First-principles data

| formula | symmetry | case | theory | remark | result |
|---|---|---|---|---|---|
| BeK₄P₂ | #166 | silicon on the phosphorus site (Si_{P}) | HSE06 | - | (+1/0) thermodynamic transition level above the valence band edge 0.40 eV; (+1/0) thermodynamic transition level below the conduction band edge 1.48 eV; (0/-1) thermodynamic transition level above the valence band edge 1.48 eV; (0/-1) thermodynamic transition level below the conduction band edge 0.41 eV |
| wurtzite AlSb | - | antimony vacancy (V_{Sb}) | HSE06 | further charges may be stable | (+1/-1) thermodynamic transition level above the valence band edge 0.72 eV; (+1/-1) thermodynamic transition level below the conduction band edge 0.92 eV; (-1/-3) thermodynamic transition level above the valence band edge 1.04 eV; (-1/-3) thermodynamic transition level below the conduction band edge 0.60 eV |
| Hf₇Ca₂O₁₆ | #148 | vanadium on the hafnium site, Wyck. 3a, frac. coords. 0 0 0 | r2SCAN with HSE06 band edges | further charges may be stable | (+1/0) thermodynamic transition level above the valence band edge 2.40 eV; (+1/0) thermodynamic transition level below the conduction band edge 3.57 eV; (0/-1) thermodynamic transition level above the valence band edge 3.23 eV; (0/-1) thermodynamic transition level below the conduction band edge 2.74 eV; (-1/-2) thermodynamic transition level above the valence band edge 4.53 eV; (-1/-2) thermodynamic transition level below the conduction band edge 1.45 eV |
| β-Ga₂O₃ | - | oxygen–oxygen defect pair (Oᵢ–Oᵢ) | r2SCAN | O_i–O_i(-4) may not be converged | (-2/-4) thermodynamic transition level above the valence band edge 2.92 eV |